Simulation summary

Fe$_3$Co$_5$Pt$_8$ [Amm2, #38]
functional: PBEsol
unit cell volume: 420.2 Å³
number of atoms in the cell: 32
volume per atom: 13.13 Å³

AlB$_3$As$_4$ [P$\bar{4}$3m, #215]
functional: PBEsol
cell volume: 127.0 Å³
number of atoms in the cell: 8

FePd$_4$Au$_3$ [P4/mmm, #123]
functional: r2SCAN
unit cell volume: 125.1 Å³
number of atoms in the cell: 8

GeSe$_2$ [P$\bar{3}$m1, #164]
functional: HSE06+D3
volume of the conventional unit cell: 64.62 Å³
number of atoms in the cell: 3

AgMnBr3 [C2/m, monoclinic]
functional: PBEsol
conventional cell volume: 518.0 Å³
number of atoms in the cell: 20
volume per atom: 25.90 Å³

SrCo2Si [R-3m]
functional: r2SCAN
unit cell volume (hexagonal axes, 12 atoms): 232.7 Å³

K$_2$Te [P4/nmm, #129]
functional: PBEsol+D3
volume of the unit cell: 237.3 Å³
number of atoms in the cell: 6

LaAu [Pnma]
functional: r2SCAN+D3
conventional cell volume (8 atoms): 216.6 Å³

La$_2$Si$_2$O$_7$ [C2/m, #12]
functional: PBEsol
conventional cell volume: 320.1 Å³
number of formula units Z: 2

Ni$_4$Cu$_5$ [I4/mmm, #139]
functional: r2SCAN+rVV10
volume of the unit cell (Z = 2): 195.3 Å³

LuSc$_3$In$_2$F$_{14}$ [Imm2, #44]
functional: optB88-vdW
unit cell volume (Z = 2): 600.2 Å³
volume per atom: 15.01 Å³

NiCu$_4$S$_5$ [I$\bar{4}$, #82]
functional: BEEF-vdW
unit cell volume (Z = 2): 357.7 Å³

ErSi [Cmcm]
functional: HSE06
cell volume (8 atoms): 166.2 Å³
volume per atom: 20.78 Å³

HgCd$_3$Se$_2$Te$_2$ [R3m, #160]
functional: PET-OMAD-S (machine-learned potential)
volume of the unit cell (hexagonal axes): 749.9 Å³
number of formula units Z: 3

Cs$_2$AgI$_3$ [Pnma, #62]
functional: HSEsol
conventional cell volume: 1085 Å³
number of formula units Z: 4

RbLiTeBr$_6$ [P312, #149]
functional: PBEsol+D3
remark: doubtful: it relaxed to a cell whose proportions differ from the given one's by over 8%
unit cell volume: 295.8 Å³
number of formula units Z: 1
volume per atom: 32.87 Å³